DFT results

compound & symmetry & functional & net magnetic moment [μB/formula unit] \\
\hline
Y2Th4SnSe12 & Pm, monoclinic & r2SCAN+rVV10 & 0.00 \\
vacancy-ordered double perovskite Cs2PtCl6 & Fm-3m & r2SCAN+rVV10 & 0.00 \\
Cd2ReO4 & Imm2, orthorhombic & DFT-r2SCAN & 0.00 \\
Mn2CoH5O & I4mm, tetragonal & r2SCAN+rVV10 & 0.00 \\